Simulation summary

DFT-PBEsol predicts that hexagonal Gd2O3 [P-3m1, no. 164] has a conventional cell volume (Z = 1) of 69.26 Å³.

r2SCAN+rVV10 gives AlHTe [P1, no. 1] a volume of the conventional unit cell (Z = 2) of 157.1 Å³.

MACE-MPA-0 (machine-learned potential) gives CoTe [P63/mmc, no. 194] a unit-cell volume of 70.73 Å³ and a number of formula units Z of 2.

PET-MAD-S 1.6 (machine-learned potential) predicts that Mg2Be2ZnTe5 [R3m, no. 160] has a unit cell volume (hexagonal axes) of 691.3 Å³ and a number of atoms in the cell of 30.

PET-OMAD-S (machine-learned potential) gives Ga4N3P [Cm, no. 8] a cell volume (16 atoms) of 213.7 Å³.

SevenNet-l3i5+D3(BJ) (machine-learned potential) gives RbKPtTe2 [Imm2] a volume of the unit cell (Z = 2) of 329.3 Å³ and a volume per atom of 32.93 Å³.

DFT (r2SCAN) predicts that Al2MoW4 [R-3m, no. 166] has a unit-cell volume (hexagonal axes, Z = 3) of 327.7 Å³.

DFT-PBE predicts that wurtzite BaO has a volume of the conventional unit cell of 105.2 Å³ and a number of formula units Z of 2.

DFT-PBEsol predicts that KHf2N3 [I4/mmm, no. 139] has a unit cell volume (Z = 2) of 181.2 Å³.

r2SCAN+U predicts that CuCoO2 [C2/m, no. 12] has a conventional cell volume of 79.20 Å³ and a number of atoms in the cell of 8.

MACE-MPA-0 (machine-learned potential) predicts that CsLiMgS2 [C2/m, no. 12] has a volume of the conventional unit cell of 525.5 Å³ and a number of formula units Z of 4.

DFT (r2SCAN) predicts that SrB4Se7 [Pmn21, no. 31] has a unit-cell volume of 464.2 Å³ and a number of formula units Z of 2.

DFT-PBE predicts that Pt has a unit cell volume of 62.45 Å³, a number of atoms in the cell of 4 and a volume per atom of 15.61 Å³.

rVV10 gives GeClI [Pnma, no. 62] a unit cell volume of 367.2 Å³ and a number of formula units Z of 4.

DFT (r2SCAN) gives Rb3PmF6 [P21/c, no. 14] a unit cell volume (Z = 2) of 432.6 Å³ and a volume per atom of 21.63 Å³.

BLYP predicts that Nb3Au [Pm-3n] has a cell volume of 150.0 Å³ and a number of formula units Z of 2.